{"formula": "tetragonal MgLi2SiS4", "sg": "I-42m, No. 121", "xc": "PET-OMat-S (machine-learned potential)", "volume of the conventional unit cell (16 atoms) [Å³]": 325.1}
{"formula": "monoclinic Y2Sc3GaN6", "sg": "C2/m, No. 12", "xc": "r²SCAN", "volume of the conventional unit cell (24 atoms) [Å³]": 294.2}
{"formula": "tetragonal Ca4ScZn5", "sg": "P4/mmm, No. 123", "xc": "r²SCAN", "volume of the conventional unit cell (10 atoms) [Å³]": 230.0}
{"formula": "tetragonal HfAg2", "sg": "P4/nmm, No. 129", "xc": "BLYP", "volume of the conventional unit cell (Z = 2) [Å³]": 123.1}
{"formula": "tetragonal Ni5CuP4", "sg": "I-4m2, No. 119", "xc": "r²SCAN", "volume of the conventional unit cell (20 atoms) [Å³]": 269.4}
{"formula": "tetragonal EuAuTeF", "sg": "P4/nmm, No. 129", "xc": "PBEsol+U", "volume of the conventional unit cell (Z = 2) [Å³]": 169.6}
{"formula": "monoclinic Tl4Ga4SSe7", "sg": "Pm, No. 6", "xc": "r2SCAN+rVV10", "volume of the conventional unit cell (16 atoms) [Å³]": 433.4, "volume per atom [Å³]": 27.09}
{"formula": "orthorhombic La2Ru2Cd", "sg": "Immm, No. 71", "xc": "r²SCAN", "volume of the conventional unit cell (10 atoms) [Å³]": 231.2, "volume per atom [Å³]": 23.12}
{"formula": "TiPdCoGa", "sg": "F-43m", "xc": "HSE06", "volume of the conventional unit cell (Z = 4) [Å³]": 224.3}
{"formula": "tetragonal La2PdCu", "sg": "P4/mmm, No. 123", "xc": "GAM", "volume of the conventional unit cell (Z = 1) [Å³]": 104.7}
{"formula": "rhombohedral OsRh36Sn23", "sg": "R3, No. 146", "xc": "r²SCAN", "volume of the conventional unit cell (hexagonal axes, Z = 3) [Å³]": 3193}
{"formula": "β-MgCl2", "xc": "PBE+D3(BJ)", "volume of the conventional unit cell [Å³]": 66.50, "number of formula units Z": 1, "volume per atom [Å³]": 22.17}
{"formula": "rhombohedral MnGaAl3", "sg": "R-3m, No. 166", "xc": "r²SCAN", "volume of the conventional unit cell (hexagonal axes, 15 atoms) [Å³]": 265.1}
{"formula": "monoclinic KGeBr2F", "sg": "P21/m, No. 11", "xc": "r2SCAN+rVV10", "volume of the conventional unit cell [Å³]": 305.4, "number of formula units Z": 2}
{"formula": "monoclinic Rb2ZnPd3F12", "sg": "C2/m, No. 12", "xc": "r²SCAN", "volume of the conventional unit cell [Å³]": 599.0, "number of formula units Z": 2}
{"formula": "trigonal Zn4STe3", "sg": "P3m1, No. 156", "xc": "PBEsol", "volume of the conventional unit cell (8 atoms) [Å³]": 205.4}